Calculated properties

We ran DFT (LDA) on MoGaAs (P4/nmm) and found that its conventional cell volume (6 atoms) is 90.92 Å³ and its volume per atom is 15.15 Å³. We ran DFT (r2SCAN) on ZrIrNiAl (F-43m) and found that its conventional cell volume (16 atoms) is 241.8 Å³. When TaNbGe (Fmmm, orthorhombic) is calculated with PET-MAD-S 1.6 (machine-learned potential), the conventional cell volume (24 atoms) is 404.0 Å³ and the volume per atom is 16.83 Å³. When tugarinovite (MoO2) is calculated with DFT (PBEsol), the conventional cell volume is 130.2 Å³, the number of atoms in the cell is 12 and the volume per atom is 10.85 Å³.